DFT results

RhCuAl (space group F-43m, cubic) / GGA-PBEsol / D(E) averaged from about 0.2 eV below to about 0.2 eV above EF: 0.454 states/eV per atom / mean carrier speed at the Fermi energy: 5.726 10⁵ m/s / Voigt–Reuss–Hill shear modulus: 6.49 GPa / Hill-averaged Young's modulus: 19.20 GPa / elastic modulus C11: 162.1 GPa / elastic modulus C12: 147.3 GPa
Li2Ni3F8 (space group R-3m) / r2SCAN+U / crystal density: 3.92 g/cm³ / ΔE vs. competing phases: 49 meV per atom
AsSeI (space group R-3m, rhombohedral) / optB86b-vdW / E_f: -0.15 eV/atom
CsLi2BrCl2 (space group Immm, orthorhombic) / r2SCAN+rVV10 / theoretical band gap: 5.74 eV
ordered Hf0.75Ti0.25B2 (space group P6/mmm, hexagonal) / PET-OMAD-S (machine-learned potential) / θD from elastic constants: 720.6 K
Y2Ti3WO12 (space group P21/c) / r²SCAN / crystal density: 5.63 g/cm³ / ΔE vs. competing phases: -16 meV per atom / cohesive energy (E_coh): 6.91 eV/atom
Ba3SrTa2O9 (space group P63/m) / PBE0 / theoretical band gap: 6.58 eV
CaPb2F6 (space group Immm, orthorhombic) / GGA-PBEsol / theoretical minimum vertical gap between the valence and conduction bands: 4.65 eV